compound	symmetry	method	450 nm reflectance [%]	550 nm reflectance [%]	633 nm reflectance [%]	650 nm reflectance [%]
tetragonal Sc5Mg4Al intermetallic	P4/mmm	r2SCAN meta-GGA	58	57	57	56
Ti4AgIn3	I4/mmm	r2SCAN meta-GGA	48	50	53	53
tetragonal CaMo2Ge2C	P4/mmm	r2SCAN meta-GGA	44	54	53	54
tetragonal ordered YNi2Ge1.5Si0.5	P-4m2	r2SCAN meta-GGA	41	41	54	55
monoclinic Ca4PdIn intermetallic	C2/c	r2SCAN meta-GGA	57	64	67	67
tetragonal Ru4AuAl5 intermetallic	P4/mmm	r2SCAN meta-GGA	42	41	38	39
tetragonal Ba3Zr2O6 (barium zirconium oxide)	I4/mmm	r2SCAN meta-GGA	12	12	10	10
orthorhombic CaLaZn4 intermetallic	Imm2	r2SCAN meta-GGA	61	63	67	68